formula; symmetry; system; functional; remark; result
ZrRh4Ir; P4/mmm; (112) surface; DFT-r2SCAN; -; surface energy 2.45 J/m2
Bi5S8; F-43m; -; r²SCAN+rVV10; -; states at Fermi level with spin-orbit coupling 0.24 per eV per atom
Na2Nb2SeS3; P3m1; -; DFT-r2SCAN; -; "electron density of states mass 2.2 m_e; effective density of conduction states at 300 K 8e+19 per cm³; distance to the next conduction band 0.52 eV; hole mass 0.68 m_e; hole density of states mass 0.68 m_e; effective density of valence states at 300 K 1.4e+19 per cm³"
Ag2AlBO4; I-4; -; DFT-r2SCAN; -; net moment 0.00 μB/atom
Ta4Nb4NiPd3; I4mm; at 6 GPa; PET-OMAD-S (machine-learned potential); -; lowest optical phonon at the zone centre (negative if imaginary) 49.05 cm⁻¹
Pd15ZnBi4; P4/mmm; -; DFT-r2SCAN; -; "mean Bader basin volume (Pd) 16.5 Å³; mean Bader basin volume (Zn) 11.7 Å³; mean Bader basin volume (Bi) 18.6 Å³"
Al2GaN3; P-3m1; -; PET-OMAD-S (machine-learned potential); without LO-TO splitting; top optical phonon 764 cm-1
SrCu2Ga2; P4/nmm; -; DFT-r2SCAN; -; "elastic constant (C11) 127 GPa; elastic constant (C13) 58.0 GPa; elastic constant (C33) 91.8 GPa; elastic constant (C66) 21.6 GPa"
HfPd5Au6; Immm; -; DFT-r2SCAN; -; "electrons per atom (filled shells, Hf 5d) 2.8; band centre from the Fermi level (filled shells, Hf 5d) -3.78 eV; electrons per atom (filled shells, Pd 4d) 9.4; band centre from the Fermi level (filled shells, Pd 4d) -2.41 eV; electrons per atom (filled shells, Au 5d) 9.7; band centre from the Fermi level (filled shells, Au 5d) -4.59 eV"
beta-tantalum oxide nitride; P2_1/c; holes; r²SCAN + spin-orbit coupling; -; "highest power factor over relaxation time (300 K) 25 ×10¹⁰ W/(m K² s); highest power factor over relaxation time (600 K) 58 ×10¹⁰ W/(m K² s); highest power factor over relaxation time (900 K) 74 ×10¹⁰ W/(m K² s)"
K2IrCl5·H2O; Pnma; -; DFT-r2SCAN; -; "energy above hull 0.0 meV/atom; cohesive energy 3.47 eV/atom; density 3.31 g/cm³; formation energy with spin-orbit coupling -1.397 eV/atom"
TaMnCoGa; F-43m; Ni_Co center, substituted fraction x = 1/8; DFT-PBEsol; -; substitution energy 0.44 eV
calcium fluorotitanate; Fm-3m; -; DFT-r2SCAN; -; distance to the next valence band 0.00 eV
NaCu2PSe2S2; Fmm2; -; DFT-r2SCAN; -; volume 20.4 Å³/atom
Ba3Bi2Se6; C2/m; -; r²SCAN+rVV10; -; "hole mass (along b) 2.4 m_e; hole mass (along a) 2.4 m_e; hole mass (normal to the ab plane) 18 m_e"
Ce2ThO6; Immm; -; DFT-r2SCAN; -; "field gradient Vzz (Ce) -1.00 ×10²¹ V/m²; field gradient's asymmetry (Ce) 0.08; field gradient Vzz (Th) 3.28 ×10²¹ V/m²; field gradient's asymmetry (Th) 0.63; quadrupole coupling size (Th) 247 MHz; highest NQR line (Th) 69.5 MHz"